Computed values

orthorhombic TaCuGe [Pnma] by r²SCAN => zz component of the Ta electric-field-gradient tensor in its principal axis system 5.14 ×10²¹ V/m², Ta quadrupolar asymmetry parameter η_Q 0.31, absolute value of the nuclear quadrupole coupling constant of tantalum 394 MHz, highest nuclear quadrupole resonance frequency of tantalum 83.7 MHz, zz component of the Cu electric-field-gradient tensor in its principal axis system 1.39 ×10²¹ V/m², Cu quadrupolar asymmetry parameter η_Q 0.52
monoclinic VNi₄Ga [C2/m] by r²SCAN => zz component of the V electric-field-gradient tensor in its principal axis system 2.50 ×10²¹ V/m², V quadrupolar asymmetry parameter η_Q 0.36, absolute value of the nuclear quadrupole coupling constant of vanadium 3.14 MHz, highest nuclear quadrupole resonance frequency of vanadium 0.663 MHz, zz component of the Ga electric-field-gradient tensor in its principal axis system -3.33 ×10²¹ V/m², Ga quadrupolar asymmetry parameter η_Q 0.34
Sc2ZrRu5Si2 [P4/mbm] by r²SCAN => zz component of the Sc electric-field-gradient tensor in its principal axis system -1.87 ×10²¹ V/m², Sc quadrupolar asymmetry parameter η_Q 0.85, absolute value of the nuclear quadrupole coupling constant of scandium 9.94 MHz, highest nuclear quadrupole resonance frequency of scandium 1.97 MHz, zz component of the Zr electric-field-gradient tensor in its principal axis system -2.26 ×10²¹ V/m², Zr quadrupolar asymmetry parameter η_Q 0.00
trigonal KCdScBr₆ [P-31c] by r2SCAN+rVV10 => zz component of the Sc electric-field-gradient tensor in its principal axis system -0.26 ×10²¹ V/m², Sc quadrupolar asymmetry parameter η_Q 0.00, absolute value of the nuclear quadrupole coupling constant of scandium 1.38 MHz, highest nuclear quadrupole resonance frequency of scandium 0.296 MHz, zz component of the Br electric-field-gradient tensor in its principal axis system -13.8 ×10²¹ V/m², Br quadrupolar asymmetry parameter η_Q 0.41
orthorhombic NdNiGa [Pnma] by r²SCAN => zz component of the Ni electric-field-gradient tensor in its principal axis system 1.59 ×10²¹ V/m², Ni quadrupolar asymmetry parameter η_Q 0.23, absolute value of the nuclear quadrupole coupling constant of nickel 6.21 MHz, highest nuclear quadrupole resonance frequency of nickel 3.13 MHz, zz component of the Ga electric-field-gradient tensor in its principal axis system -4.02 ×10²¹ V/m², Ga quadrupolar asymmetry parameter η_Q 0.78
Ag4Zn5Ga2 [P2/m] by r²SCAN => zz component of the Ga electric-field-gradient tensor in its principal axis system 4.82 ×10²¹ V/m², Ga quadrupolar asymmetry parameter η_Q 0.54, absolute value of the nuclear quadrupole coupling constant of gallium 19.9 MHz, highest nuclear quadrupole resonance frequency of gallium 10.4 MHz
orthorhombic NaRe₂O₂Cl₆ [Immm] by r2SCAN+rVV10 => zz component of the Na electric-field-gradient tensor in its principal axis system -0.14 ×10²¹ V/m², Na quadrupolar asymmetry parameter η_Q 0.40, absolute value of the nuclear quadrupole coupling constant of sodium 0.344 MHz, highest nuclear quadrupole resonance frequency of sodium 0.176 MHz, zz component of the Re electric-field-gradient tensor in its principal axis system -59.4 ×10²¹ V/m², Re quadrupolar asymmetry parameter η_Q 0.15
orthorhombic Hf₂Co₂Al [Immm] by r²SCAN => zz component of the Hf electric-field-gradient tensor in its principal axis system -4.33 ×10²¹ V/m², Hf quadrupolar asymmetry parameter η_Q 0.26, absolute value of the nuclear quadrupole coupling constant of hafnium 353 MHz, highest nuclear quadrupole resonance frequency of hafnium 75.1 MHz, zz component of the Co electric-field-gradient tensor in its principal axis system 4.66 ×10²¹ V/m², Co quadrupolar asymmetry parameter η_Q 0.18
tetragonal GdIrBN [P4/nmm] by r²SCAN => zz component of the N electric-field-gradient tensor in its principal axis system -0.91 ×10²¹ V/m², N quadrupolar asymmetry parameter η_Q 0.00, absolute value of the nuclear quadrupole coupling constant of nitrogen 0.452 MHz, highest nuclear quadrupole resonance frequency of nitrogen 0.339 MHz
orthorhombic Au₂S [Cmcm] by r²SCAN => zz component of the S electric-field-gradient tensor in its principal axis system 3.18 ×10²¹ V/m², S quadrupolar asymmetry parameter η_Q 0.88, absolute value of the nuclear quadrupole coupling constant of sulfur 5.33 MHz, highest nuclear quadrupole resonance frequency of sulfur 2.99 MHz
trigonal Sr₆Rh₂Pd [P-31m] by r²SCAN => zz component of the Pd electric-field-gradient tensor in its principal axis system 0.08 ×10²¹ V/m², Pd quadrupolar asymmetry parameter η_Q 0.00, absolute value of the nuclear quadrupole coupling constant of palladium 1.25 MHz, highest nuclear quadrupole resonance frequency of palladium 0.376 MHz
tetragonal ScCr₄Al₈ [I4/mmm] by r²SCAN => zz component of the Sc electric-field-gradient tensor in its principal axis system 1.89 ×10²¹ V/m², Sc quadrupolar asymmetry parameter η_Q 0.00, absolute value of the nuclear quadrupole coupling constant of scandium 10.0 MHz, highest nuclear quadrupole resonance frequency of scandium 2.15 MHz, zz component of the Cr electric-field-gradient tensor in its principal axis system -3.37 ×10²¹ V/m², Cr quadrupolar asymmetry parameter η_Q 0.11
monoclinic K₂TeF₇ [C2/c] by r²SCAN => zz component of the K electric-field-gradient tensor in its principal axis system 1.50 ×10²¹ V/m², K quadrupolar asymmetry parameter η_Q 0.67, absolute value of the nuclear quadrupole coupling constant of potassium 2.18 MHz, highest nuclear quadrupole resonance frequency of potassium 1.17 MHz, zz component of the Te electric-field-gradient tensor in its principal axis system 4.07 ×10²¹ V/m², Te quadrupolar asymmetry parameter η_Q 0.48
tetragonal ScMgZr₂N [P4/mmm] by r²SCAN => zz component of the N electric-field-gradient tensor in its principal axis system 0.88 ×10²¹ V/m², N quadrupolar asymmetry parameter η_Q 0.00, absolute value of the nuclear quadrupole coupling constant of nitrogen 0.433 MHz, highest nuclear quadrupole resonance frequency of nitrogen 0.325 MHz
triclinic Ba₂CrN₃ [P-1] by r²SCAN => zz component of the Cr electric-field-gradient tensor in its principal axis system 4.63 ×10²¹ V/m², Cr quadrupolar asymmetry parameter η_Q 0.98, absolute value of the nuclear quadrupole coupling constant of chromium 16.8 MHz, highest nuclear quadrupole resonance frequency of chromium 9.65 MHz
RbKVSeS2 [C2/m] by r2SCAN+rVV10 => zz component of the Rb electric-field-gradient tensor in its principal axis system 2.04 ×10²¹ V/m², Rb quadrupolar asymmetry parameter η_Q 0.09, absolute value of the nuclear quadrupole coupling constant of rubidium 6.59 MHz, highest nuclear quadrupole resonance frequency of rubidium 3.30 MHz, zz component of the K electric-field-gradient tensor in its principal axis system -1.02 ×10²¹ V/m², K quadrupolar asymmetry parameter η_Q 0.21
tetragonal Sr₂CaPd₄Sb₃ [P-4m2] by r²SCAN => zz component of the Sr electric-field-gradient tensor in its principal axis system 2.34 ×10²¹ V/m², Sr quadrupolar asymmetry parameter η_Q 0.13, absolute value of the nuclear quadrupole coupling constant of strontium 17.3 MHz, highest nuclear quadrupole resonance frequency of strontium 2.88 MHz, zz component of the Ca electric-field-gradient tensor in its principal axis system 3.52 ×10²¹ V/m², Ca quadrupolar asymmetry parameter η_Q 0.00
Ba2In2O5 [C2/c] by r²SCAN => zz component of the In electric-field-gradient tensor in its principal axis system 9.17 ×10²¹ V/m², In quadrupolar asymmetry parameter η_Q 0.63, absolute value of the nuclear quadrupole coupling constant of indium 171 MHz, highest nuclear quadrupole resonance frequency of indium 27.6 MHz
Na4BiIn3S8 [R-3m] by r²SCAN => zz component of the Bi electric-field-gradient tensor in its principal axis system 2.33 ×10²¹ V/m², Bi quadrupolar asymmetry parameter η_Q 0.00, absolute value of the nuclear quadrupole coupling constant of bismuth 23.8 MHz, highest nuclear quadrupole resonance frequency of bismuth 3.96 MHz, zz component of the In electric-field-gradient tensor in its principal axis system 1.39 ×10²¹ V/m², In quadrupolar asymmetry parameter η_Q 0.93
orthorhombic Ta₄W₃Fe [Pmmm] by r²SCAN => zz component of the Fe electric-field-gradient tensor in its principal axis system 1.46 ×10²¹ V/m², Fe quadrupolar asymmetry parameter η_Q 0.25
tetragonal Y₂Cu₃Ag [P4mm] by r²SCAN => zz component of the Ag electric-field-gradient tensor in its principal axis system 0.78 ×10²¹ V/m², Ag quadrupolar asymmetry parameter η_Q 0.00
monoclinic K₃Sr₂SbO₆ [C2/m] by r²SCAN => zz component of the Sr electric-field-gradient tensor in its principal axis system 10.8 ×10²¹ V/m², Sr quadrupolar asymmetry parameter η_Q 0.04, absolute value of the nuclear quadrupole coupling constant of strontium 79.5 MHz, highest nuclear quadrupole resonance frequency of strontium 13.3 MHz, zz component of the Sb electric-field-gradient tensor in its principal axis system 1.10 ×10²¹ V/m², Sb quadrupolar asymmetry parameter η_Q 0.53
orthorhombic Y₂Rh₃Ga₅ [Ibam] by r²SCAN => zz component of the Y electric-field-gradient tensor in its principal axis system 5.61 ×10²¹ V/m², Y quadrupolar asymmetry parameter η_Q 0.16
cubic Co₇Ni [Fm-3m] by r²SCAN => zz component of the Ni electric-field-gradient tensor in its principal axis system 0.00 ×10²¹ V/m²